formula & symmetry & system & theory & atomic volume [Å³/atom] \\
\hline
LaPr4GaH4 & P-3m1 & - & PBEsol & 21.4 \\
Sr8GeSi7P16 & I-4 & - & r2SCAN & 23.1 \\
Sc2MgCoC & P4/mmm & - & r2SCAN & 15.9 \\
Mg2ScSn & P4/mmm & (001) biaxial strain, ε = -1.2% & r2SCAN+SOC & 21.3 \\
SrGa4Al3 & P4/mmm & - & r2SCAN & 20.9 \\
KVN2 & Fd-3m & - & PET-MAD-S 1.6 (machine-learned potential) & 17.3 \\
CeAc2PaN4 & P2/m & - & r2SCAN & 17.9 \\
CuCr2O6 & P42/mnm & - & r2SCAN+U+rVV10 & 9.4 \\
Ba5Pu2O12 & P-1 & - & r2SCAN & 19.1 \\
RbPdTeO6 & P312 & - & r2SCAN & 16.6 \\
CaSn2Bi2 & R-3m & (10-10) biaxial strain, ε = -3% & PET-OMAD-S (machine-learned potential) & 30.5 \\
Ba3Te2S & P-3m1 & - & r2SCAN+rVV10 & 39.3 \\
Cu2SiS3 & Imm2 & (010) biaxial strain, ε = -0.75% & PBEsol & 16.9 \\
Ba2TiSnS6 & Fm-3m & - & MACE-MPA-0 (machine-learned potential) & 24.0 \\
NiO2 & C2/m & - & r2SCAN & 9.1 \\
ReF6 & R-3 & at 2 GPa & rVV10 & 12.7 \\